Within r2SCAN+rVV10, Ge₆SSeTe₄ (P3m1) is found to have an E_form of -0.08 eV/atom.
Within r²SCAN, Y₄MgAg₅ intermetallic (P4/mmm) is found to have an interband part of Im ε(ω) at a photon energy of 0.5 eV of 79, an interband part of Im ε(ω) at a photon energy of 0.75 eV of 41, an interband part of Im ε(ω) at a photon energy of 1 eV of 22, an interband part of Im ε(ω) at a photon energy of 1.25 eV of 15, an interband part of Im ε(ω) at a photon energy of 1.5 eV of 11 and an interband part of Im ε(ω) at a photon energy of 2 eV of 9.6.
Within r²SCAN, Ca₂Ge (calcium germanide) (Pnma) (at 600 K) is found to have a lattice thermal conductivity (k_L) of 1.0 W m-1 K-1, a κ_L (isotopically pure) of 1.0 W m-1 K-1, a phonon thermal conductivity for a grain size of 100 nm of 0.91 W m-1 K-1, a thermal diffusivity α (lattice only) of 0.69 mm²/s, an isochoric volumetric heat capacity of 1.47 MJ/(m³ K) and a C_v-weighted anharmonic phonon linewidth as % of frequency of 4.5.
Within r²SCAN, Nb6MoCo (I4/mmm) is found to have a Nb–Co nearest-neighbor distance of 2.76 Å, a Nb–Mo nearest-neighbor distance of 2.76 Å and a Nb–Nb nearest-neighbor distance of 2.82 Å.
Co₂Rh₉Pt intermetallic (P4/mmm) was studied in r²SCAN, where its magnitude of m_s(Co) with SOC equals 2.27 Bohr magnetons.
Within a dielectric-dependent hybrid + SOC, β-Al₁.₂₅In₀.₂₅Ga₀.₅O₃/β-AlGaO₃, pseudomorphic on β-AlGaO₃(2̄01) (remark: this method failed a lab check: barrier for holes) is found to have a valence band offset E_v(β-Al₁.₂₅In₀.₂₅Ga₀.₅O₃) − E_v(β-AlGaO₃) of 0.151 eV.
Within PBEsol, keatite (SiO₂) (remark: doubtful) is found to have a hole conductivity effective mass (directional harmonic mean) of 3.191 m0.
CB electrons in Te₂SO₇ (Pmn2₁) was studied in HSE06 + SOC, where its Seebeck coefficient (1e+18 cm⁻³ doping, 900 K) equals -775 μV K⁻¹, its Seebeck coefficient (1e+19 cm⁻³ doping, 900 K) equals -576 μV K⁻¹, its Seebeck coefficient (1e+20 cm⁻³ doping, 900 K) equals -378 μV K⁻¹ and its Seebeck coefficient (1e+21 cm⁻³ doping, 900 K) equals -182 μV K⁻¹.
Within HSE06, the (010) surface of ordered Hg₀.₅Cd₀.₅Te (Pmn2₁) (terminated by half a plane of HgTe, with CdTe beneath, from the bulk band edges) is found to have a conduction band minimum below the vacuum level of 5.05 eV.
Within r²SCAN, BSi₂As (I4̄2d) (+1.5% biaxial strain in the (001) plane) is found to have an atomic volume of 16.6 Å³/atom.
A H interstitial in MgNH (P6/m) was studied in r2SCAN with HSE06 band edges, where its (+/-) defect level above the top of the valence band equals 2.85 eV and its (+/-) defect level below the bottom of the conduction band equals 0.66 eV.
Within r²SCAN, Pd₃Ag₄Au₄ intermetallic (Amm2) is found to have an interband part of Im ε(ω) at a photon energy of 3 eV of 9.3 and an interband part of Im ε(ω) at a photon energy of 5 eV of 4.7.
Ba₃Sc₂TeO₉ (P6₃mc) was studied in r2SCAN shifted to the HSE06 gap, where its long-wavelength limit of the optical refractive index n_∞ equals 1.95, its ε_inf equals 3.79, its real part of the complex refractive index at 589 nm equals 1.98, its optical birefringence (λ → ∞) equals 0.012, its birefringence Δn at 589 nm equals 0.013 and its Abbe value equals 41.
Ca2Ag3GaGe4 (P-4m2) was studied in r²SCAN, where its principal EFG component V_zz at the Ca site equals 1.24 ×10²¹ V/m², its η of the EFG at Ca equals 0.37, its Ca NQCC (absolute value) equals 1.23 MHz, its highest-frequency Ca NQR line equals 0.259 MHz, its principal EFG component V_zz at the Ga site equals -3.17 ×10²¹ V/m² and its η of the EFG at Ga equals 0.00.
Within r2SCAN+rVV10, monoclinic tantalum ditelluride (201̄)/hexagonal Ru₂B₃(101̄1) is found to have a work of separation per unit area of 1.20 J/m2, a shortest interatomic distance across the interface of 2.28 Å and a junction contact potential of -0.42 eV.
WSe2 (P-6m2) was studied in r2SCAN and r2SCAN+rVV10 (remark: signs depend on the cell's orientation), where its r22^el equals 0.37 pm/V.
Within PBEsol, ordered PbS₀.₂₅Se₀.₇₅ (R3̄m) is found to have a cell length a of 4.279 Å, a lattice constant c of 41.92 Å, a crystal density of 8.228 g cm⁻³ and a nearest-neighbor distance averaged over all atoms of 3.016 Å.
The (0001) surface of GeNb3O6 (P63/mcm) (ending in half a plane of Ge over 3 O) was studied in r²SCAN, where its Ge surface-atom displacement along the outward normal, referenced to the slab center equals -0.38 Å.
Bi₆UO₁₂ (bismuth uranium oxide) (R3̄) (temperature: 900, bands: hse06, carriers: electrons, doping: 19) was studied in strained cells' levels (r2SCAN, without spin-orbit coupling), where its deformation potential constant E_1 for electrons equals 0.9 eV.
Within r²SCAN, Pd₂PtZn₃ intermetallic (P4/mmm) is found to have a R at λ = 450 nm of 49 %, a R at λ = 550 nm of 56 %, a R at λ = 633 nm of 60 % and a R at λ = 650 nm of 61 %.
Within r²SCAN, Zr4AgC3 (P63/mmc) is found to have a plasma frequency of 2.74 eV, an rms electron group velocity at E_F of 3.22 ×10⁵ m/s, a resistivity–mean free path product (ρλ) of 24.6 ×10⁻¹⁶ Ω m², a lowest plasma frequency ω_p of 2.07 eV, a largest principal plasma frequency of 3.02 eV and a ρλ along the most favorable axis of 21.2 ×10⁻¹⁶ Ω m².
A neutral Ni vacancy in Zr4NiSn (P4/mcc) (24-atom cell) was studied in HSE06, where its mean density of states in a window of roughly ±0.4 eV centred on E_F equals 0.850 states/eV per atom.
Within HSE06, a La-for-Zr substitution adjacent to a La-for-Zr substitution in baddeleyite (ZrO₂) (remark: shallow levels aren't counted) is found to have a lower limit of the stable charge-state range of -2 e.
Within HSE06 + SOC, p-type transport in MgZn₂O₃ (magnesium zinc oxide) (Imm2) is found to have a Seebeck coefficient (1e+18 cm⁻³ doping, 600 K) of 752 μV K⁻¹, a Seebeck coefficient (1e+19 cm⁻³ doping, 600 K) of 554 μV K⁻¹, a Seebeck coefficient (1e+20 cm⁻³ doping, 600 K) of 359 μV K⁻¹ and a Seebeck coefficient (1e+21 cm⁻³ doping, 600 K) of 186 μV K⁻¹.
tetragonal zinc tin arsenide (100)/cubic indium phosphide (100), coincidence cell 2 was studied in r2SCAN+rVV10 (remark: not checked against measurements), where its valence band offset E_v(ZnSnAs₂) − E_v(InP) equals 0.50 eV and its conduction band offset E_c(ZnSnAs₂) − E_c(InP) equals -0.28 eV.
LiYb2OsO6 (P21/c) was studied in r²SCAN, where its effective electron mass in the b direction equals 5.2 m0.
Within r²SCAN, a Pt-for-Au substitution in AuCu₄Sn₃ intermetallic (Pmm2) (1 in 4) is found to have a mean density of states in a window of roughly ±0.4 eV centred on E_F of 0.395 states/eV per atom.
ScIn₄ intermetallic (I4/m) was studied in r²SCAN, where its average QTAIM charge of Sc equals 1.39 e and its average QTAIM charge of In equals -0.35 e.
cubic beryllium selenide (110)/cubic potassium selenide (111) was studied in r2SCAN+rVV10 with HSE06 band edges, where its valence band offset E_v(BeSe) − E_v(K₂Se) equals -2.32 eV and its conduction band offset E_c(BeSe) − E_c(K₂Se) equals -1.94 eV.
A Zr-for-Fe substitution in Heusler FeCo₂Ge (Fm3̄m) (1 in 8) was studied in PBEsol+DMFT, where its long-time d-shell moment in the paramagnet (maximum over sites) equals 2.570 Bohr magnetons and its largest instantaneous d-electron local moment equals 2.758 Bohr magnetons.
Within r2SCAN+rVV10 shifted to the HSE06 gap, NaSmTe2 (R-3m) is found to have a long-wavelength limit of the optical refractive index n_∞ of 2.63, an ε_inf of 6.90, a real part of the complex refractive index at 589 nm of 2.98, an optical birefringence (λ → ∞) of 0.172, a birefringence Δn at 589 nm of 0.308 and an energy at which direct absorption first reaches 1 per micrometre of 2.82 eV.
Y₂Pt₃Pd₃ intermetallic (Pmmm) (+3% biaxial strain in the (001) plane) was studied in HSE06, where its computed energy band gap equals 0.00 eV.